With r²SCAN, we obtain for LiBa2AgP2 in P-6m2 a calculated smallest valence-to-conduction band gap at the same k-point of 1.006 eV. Calculations on ordered GeSe0.25Te0.75 in Pm (P = 4 GPa) with HSE yield a calculated smallest valence-to-conduction band gap at the same k-point of 0.435 eV. With HSE, we obtain for Al4 As1 P2 Sb1 in P3m1 a calculated smallest valence-to-conduction band gap at the same k-point of 1.062 eV. With HSE06+D3, we obtain for an atomically thin sheet of Ge1 S1 Se1 in Pmm2 (2-layer slab) a calculated smallest valence-to-conduction band gap at the same k-point of 1.184 eV. Calculations on half-Heusler TiCoSb in F-43m (-2% uniaxial strain along [110]) with HSE yield a calculated smallest valence-to-conduction band gap at the same k-point of 2.339 eV. Calculations on Cd4 S1 Se2 Te1 in P-4m2 (-1% [001] uniaxial strain) with HSE yield a calculated smallest valence-to-conduction band gap at the same k-point of 1.383 eV, a strain energy of 0.785 meV/atom and a uniaxial stress (tension positive) of -0.262 GPa. Calculations on high-temperature BaSiO3 (P = 6 GPa) with DD-r²SCANH yield a calculated smallest valence-to-conduction band gap at the same k-point of 8.640 eV. Calculations on potassium rubidium yttrium iodide (K2RbYI6) in R3 with r²SCAN yield a calculated smallest valence-to-conduction band gap at the same k-point of 4.043 eV.